Calculated properties

At the DFT-r2SCAN level, monoclinic Ca2Cu2Ge [C2/c] shows an average volume per atom of 19.9 Å³ per atom. At the r²SCAN+rVV10 level, cubic Cs2I6Pd [Fm-3m] shows a real part of the relative permittivity at 633 nm of 0.37 and an ε2 at 633 nm of 1.8. According to DFT-r2SCAN, tetragonal AgNi2Pd9 [P4/mmm] has an average volume per atom of 14.6 Å³ per atom. At the DFT-r2SCAN level, monoclinic AlSc2Si2 [C2/m] shows a mean Bader effective charge QB of Sc of 1.44 e, a mean Bader effective charge QB of Al of 1.20 e and a mean Bader effective charge QB of Si of -2.04 e.